Simulation summary

- MoO2Br2 (space group Cc): r²SCAN + SOC (remark: The undoped crystal's own electrons and holes change the coefficient by 10 μV/K or more up to 10¹⁸ per cm³ at 900 K, and the second set's often at heavier doping and lower temperature too. Those values hang on the gap, and on giving electrons and holes the same relaxation time. r2SCAN usually makes a gap too narrow. HSE06 gives these bands a gap of 1.98 eV) undoped Seebeck coefficient (900 K) -47 μV/K